Calculated properties

Within DFT (LDA), a Vac_{S}^0 center in trigonal SnGe2STe2 [P3m1, no. 156] (supercell size: 24 atoms) is found to have a total spin magnetic moment of the cell of 0.006 μB and a max. atomic spin moment ms of 0.001 μB.
Within DFT (LDA), a Sn_{I} center (site 2 of 2) in a sheet of LiInI4O12 (sublattice concentration 1/8) is found to have a total spin magnetic moment of the cell of 1 μB and a max. atomic spin moment ms of 0.577 μB.
Within mBEEF, a N_{O} center in tetragonal BaIn2O4 [I41/amd, no. 141] (sublattice concentration 1/16) is found to have a total spin magnetic moment of the cell of 0.999 μB and a max. atomic spin moment ms of 0.595 μB.
Within OFR2, a neutral Ti interstitial in ZnTiNb2O8 [P2] (24-atom cell) is found to have a total spin magnetic moment of the cell of 2.017 μB and a max. atomic spin moment ms of 0.723 μB.
A Bi_{Li} center in trigonal LN (sublattice concentration 1/8) was studied in mBEEF (remark: doubtful: the moment doesn't fit the electron count, so bands are partly filled on this k-mesh), where its total spin magnetic moment of the cell equals 0.741 μB and its max. atomic spin moment ms equals 0.111 μB.
C substituting for S in rock-salt CdS [Fm-3m] (1 in 16) was studied in DFT-PBEsol (remark: doubtful: the moment doesn't fit the electron count, so bands are partly filled on this k-mesh), where its total spin magnetic moment of the cell equals 1.157 μB and its max. atomic spin moment ms equals 0.504 μB.
Within DFT (LDA), a Re_{Zn} center in zinc aluminate spinel (sublattice concentration 1/8) (remark: doubtful: a missing or small moment may come from starting with too little spin, or none) is found to have a total spin magnetic moment of the cell of 0.926 μB and a max. atomic spin moment ms of 0.553 μB.
Within DFT-PBEsol, a Vac_{Mn}^0 center in rhombohedral MnB2GeO6 [R-3, no. 148] (supercell size: 40 atoms) is found to have a total spin magnetic moment of the cell of 13 μB and a max. atomic spin moment ms of 3.771 μB.
Within rVV10, a Te_{I} center in trigonal CaMn2I6 [P-31m, no. 162] (sublattice concentration 1/18) is found to have a total spin magnetic moment of the cell of 29 μB and a max. atomic spin moment ms of 4.523 μB.
An In_{Ir} center in tetragonal IrCo2Al3 [P4/mmm, no. 123] (sublattice concentration 1/4) was studied in BEEF-vdW (remark: doubtful), where its total spin magnetic moment of the cell equals 3.429 μB.
A Lu_{Sn} center in pyrite-type stannic oxide (sublattice concentration 1/8) was studied in DFT (LDA), where its total spin magnetic moment of the cell equals 1 μB and its max. atomic spin moment ms equals 0.066 μB.
A Vac_{P}^0 center (site 1 of 3) in triclinic ordered InP0.75Sb0.25 [P1, no. 1] (supercell size: 32 atoms) was studied in DFT-PBEsol (remark: doubtful: the moment doesn't fit the electron count, so bands are partly filled on this k-mesh), where its total spin magnetic moment of the cell equals 0.512 μB and its max. atomic spin moment ms equals 0.045 μB.
Within DFT-r2SCAN, a Te_{Br} center (site 1 of 2) in rhombohedral KSr2InBr6 [R3, no. 146] (sublattice concentration 1/18) is found to have a total spin magnetic moment of the cell of 1 μB and a max. atomic spin moment ms of 0.292 μB.
An Au_{Pb} center in monoclinic PbTi3O7 [P21/m, no. 11] (sublattice concentration 1/4) was studied in DFT-PBEsol (remark: doubtful: the moment doesn't fit the electron count, so bands are partly filled on this k-mesh), where its total spin magnetic moment of the cell equals 0.778 μB and its max. atomic spin moment ms equals 0.351 μB.
A Co_{Sn} center in chalcopyrite cadmium tin arsenide (sublattice concentration 1/8) was studied in DFT-PBEsol, where its total spin magnetic moment of the cell equals 0.979 μB and its max. atomic spin moment ms equals 0.616 μB.
Fe substituting for V in tetragonal LaVO4 [I41/amd] (1 in 6) was studied in OFR2, where its total spin magnetic moment of the cell equals 3 μB and its max. atomic spin moment ms equals 2.050 μB.